* Na2H4InO4I (space group P4/nmm): SCAN effective mass of electrons 0.39 m₀
* Mg2Pd5SnSi2 (space group P4/mbm): r²SCAN imaginary dielectric function ε2 (interband only) at 0.5 eV 101, imaginary dielectric function ε2 (interband only) at 0.75 eV 51, imaginary dielectric function ε2 (interband only) at 1 eV 45, imaginary dielectric function ε2 (interband only) at 1.25 eV 32, imaginary dielectric function ε2 (interband only) at 1.5 eV 23, imaginary dielectric function ε2 (interband only) at 2 eV 14
* ZnInGaBr4 (space group P21/m): r2SCAN+rVV10 formation enthalpy -0.77 eV atom⁻¹
* Fe4Al3 (space group I4/mmm): r²SCAN unscreened Drude ħω_p 3.24 eV, smallest eigenvalue of the unscreened plasma frequency tensor 2.11 eV, lowest plasmon energy 18.50 eV, quasi-static Q_LSPR (−ε1/ε2) at 633 nm 0.23, solar energy absorption of an opaque layer 40 %, T_vis of a 10 nm film 25 %
* TiB (space group Pnma), (001) surface: r²SCAN WF 3.52 eV
* CsZn2HP2O8 (space group Cmce), holes: r2SCAN with spin–orbit coupling (remark: The holes are so heavy that they may hop rather than move in bands, which the calculation assumes) highest power factor normalised by the relaxation time at room temperature 7.3 ×10¹⁰ W/(m K² s), highest power factor normalised by the relaxation time at 600 K 9.6 ×10¹⁰ W/(m K² s), highest power factor normalised by the relaxation time at 900 K 9.6 ×10¹⁰ W/(m K² s)
* LaSe2 (lanthanum diselenide) (space group P21/c): r2SCAN with spin–orbit coupling (remark: The undoped crystal's own electrons and holes change the coefficient by 10 μV/K or more up to 10¹⁸ per cm³ at 600 K and up to 10¹⁹ at 900 K, and the second set's often at heavier doping and lower temperature too. Those values hang on the gap, and on giving electrons and holes the same relaxation time. r2SCAN usually makes a gap too narrow. HSE06 gives these bands a gap of 0.66 eV) number density of carriers of each sign without doping at room temperature 2.5e+15 per cm³, number density of carriers of each sign without doping at 600 K 6.1e+17 per cm³, number density of carriers of each sign without doping at 900 K 4.7e+18 per cm³
* Sr2Cr3O8 (space group P-1), T/K = 600: r2SCAN+U force from third-order IFCs as % of that from second-order IFCs at classical thermal displacements 21, percentage of the inverse lifetime of heat-carrying phonons due to four-phonon collisions 8, percentage contribution of tunneling to thermal conductivity 14
* Tl6Se2S (space group C2/m): r2SCAN+rVV10 hole effective mass at 19° from the normal to the ab plane 0.76 m₀, hole effective mass perpendicular to that direction 0.38 m₀
* Mn2Fe(PO4)3 (space group C2/c): r2SCAN+U Js 0.16 T
* Ba on c-BN(001): r²SCAN interface energy per unit area 3.18 J/m²
* Cs2VBr2Cl4 (space group I4/mmm): r2SCAN+U+rVV10 mh* (ab plane) 3.2 m₀, c-axis hole mass mh,c 4.5 m₀
* HgCdS2 (space group Pmn21), conduction electrons: r2SCAN with spin–orbit coupling (remark: The undoped crystal's own electrons and holes change the coefficient by 10 μV/K or more up to 10¹⁸ per cm³ at 900 K, and the second set's often at heavier doping and lower temperature too. Those values hang on the gap, and on giving electrons and holes the same relaxation time. r2SCAN usually makes a gap too narrow. HSE06 gives these bands a gap of 1.25 eV) Seebeck coefficient α for a doping density of 1e+18/cm³ at 600 K -288 uV/K, Seebeck coefficient α for a doping density of 1e+19/cm³ at 600 K -124 uV/K
* SrAgGe2 (space group P21/m): r²SCAN calculated electronic band gap 0.00 eV
* Sc6Sn2P (space group P-62m): r²SCAN TC 283 K, mean-field estimate of the ordering temperature 429 K, TCW 423 K, magnon bandwidth W 547 meV
* V7Te (space group Im-3m): r²SCAN net magnetization 0.00 μ_B/atom
* Pa2TeCl8 (space group C2/m): r2SCAN+rVV10 effective mass of electrons 22.00 m₀
* YMg4Ag (space group Pmma): r²SCAN R(450 nm) 67 %, R(550 nm) 71 %, R(633 nm) 72 %, R(650 nm) 72 %
* Mg2TeSe (space group P3m1), F on Se's site: r2SCAN+rVV10 with HSE06 band edges ZPL energy for hole capture by the 0 charge state 2.23 eV, Franck–Condon shift for hole capture at charge 0 1.37 eV, average phonon energy for hole capture in charge state 0 23 meV, lower bound on the Huang–Rhys factor S for hole capture in charge state 0 60.5, classical barrier ΔEb for non-radiative hole capture in the 0 charge state 0.14 eV, emission peak energy for radiative hole capture in charge state 0 0.87 eV
* La2Ru (space group Pnma), 99Ru nuclear gamma resonance (NGR) spectrum: r²SCAN chemical isomer shift of Ru relative to ruthenium metal 0.09 mm/s, nuclear quadrupole coupling constant of ruthenium -1.46 mm/s, main component Vzz of the EFG tensor at Ru -18.8 ×10²¹ V/m², EFG asymmetry (Ru) 0.58
* Sr2CuAu3As4 (space group P-4m2): r²SCAN main component Vzz of the EFG tensor at Sr 1.26 ×10²¹ V/m², EFG asymmetry (Sr) 0.02, Sr quadrupolar coupling magnitude 9.29 MHz, Sr NQR frequency ν_NQR (highest line) 1.55 MHz, main component Vzz of the EFG tensor at Cu 0.07 ×10²¹ V/m², EFG asymmetry (Cu) 0.00
* CsTl2LaCl6 (space group R3): r2SCAN+rVV10 shifted to the HSE06 gap direct absorption edge (α = 1 μm⁻¹) 5.39 eV, calculated absorption onset relative to the band gap 0.26 eV, direct absorption edge (α = 10 μm⁻¹) 5.62 eV, direct optical absorption coefficient α at λ = 589 nm 0.00 per μm, theoretical maximum power conversion efficiency of a 0.5 μm thick solar cell from direct absorption 0.0 %
* Hf2NiP(10-1) slab (space group P21/m), terminated by 2 Hf over NiP: r²SCAN directionally averaged tensile surface stress 1.5 N/m
* HgZn3Te4 (space group Amm2): Stillinger-Weber (force field) mean atomic volume 29.6 Å³ per atom